Computed values

Q: What does r2SCAN meta-GGA give for Ba3GeTe in Pnma?
A: The density is 4.78 g/cm³ and the cohesive energy is 3.60 eV/atom.

Q: What does DFT (PBE) give for Y2AuIn in P4/mmm?
A: The density is 8.07 g/cm³, the cohesive energy is 4.13 eV/atom and the density of states at the Fermi level is 0.65 per eV per atom.

Q: What does r2SCAN meta-GGA give for Na2HgSiS4 in I-4, tetragonal?
A: The density is 3.44 g/cm³, the E_compound − E_competing phases is 27 meV per atom and the cohesive energy is 3.32 eV/atom.

Q: What does r2SCAN meta-GGA give for Rb2Ba2Te3 in I213?
A: The density is 4.64 g/cm³, the E_compound − E_competing phases is 51 meV per atom and the cohesive energy is 3.45 eV/atom.

Q: What does r2SCAN meta-GGA give for SrOsRhP2 in P3221, trigonal?
A: The density is 7.99 g/cm³, the E_compound − E_competing phases is 40 meV per atom, the cohesive energy is 5.35 eV/atom and the density of states at the Fermi level is 0.44 per eV per atom.

Task: estimate the r2SCAN meta-GGA result for Zr3Mn2 in I4/mmm.
Answer: density 6.44 g/cm³, E_compound − E_competing phases 96 meV per atom, cohesive energy 4.71 eV/atom and density of states at the Fermi level 0.84 per eV per atom

Task: estimate the r2SCAN meta-GGA result for Rb3RhH6 in Fm-3m, cubic.
Answer: density 3.69 g/cm³, E_compound − E_competing phases -73 meV per atom and cohesive energy 2.56 eV/atom

Experiment gives V2GaC (P63/mmc) a density of 6.39 g/cm³ (theoretical density from lattice parameters).
Task: estimate the r2SCAN meta-GGA result for V2GaC MAX phase.
Answer: density 6.47 g/cm³, E_compound − E_competing phases -59 meV per atom, cohesive energy 5.54 eV/atom and density of states at the Fermi level 0.58 per eV per atom